BaV6O11 (P63/mmc) by rev-vdW-DF2 => conventional cell volume 376.6 Å³, number of atoms in the cell 36
indium antimonide by PET-OMAD-S (machine-learned potential) => unit-cell volume 276.8 Å³, number of formula units Z 4
ZrTa3Si4 (Pm) by LDA => unit-cell volume (Z = 1) 121.8 Å³
Bi2Sn2O7 (C2/m) by HSE06 => unit cell volume (Z = 2) 380.2 Å³
In₆GaP₂Sb₅ (R3m) by r2SCAN => volume of the unit cell (hexagonal axes, 42 atoms) 1329 Å³
ruthenium nickel palladium phosphide (Ru₂NiPdP₂) (P4̄m2) by BEEF-vdW => cell volume V (Z = 1) 83.77 Å³
K4BiAsO5 (Amm2) by rev-vdW-DF2 => cell volume 471.7 Å³, number of formula units Z 2
Er₂Te₅O₁₃ (P1̄) by r²SCAN+rVV10 => unit cell volume 591.6 Å³, number of formula units Z 2
Au-Cd-Sn compound AuCdSn (F4̄3m) by r2SCAN => volume of the conventional unit cell (12 atoms) 281.3 Å³
zinc arsenide (ZnAs₆) (Cm) by HSE06 => unit cell volume (Z = 4) 767.2 Å³, volume per atom 27.40 Å³
Au-Ag-In compound Au₂AgIn (P4/mmm) by PBEsol => unit-cell volume (4 atoms) 71.56 Å³, volume per atom 17.89 Å³
L12 TaIr₃ by PET-MAD-S 1.6 (machine-learned potential) => conventional cell volume 59.47 Å³, number of formula units Z 1